First-principles data

[r²SCAN+rVV10] ZrNCl on InSe: binding energy = 11.4 meV/Å², spacing = 3.39 Å, interface dipole = -0.0785 eV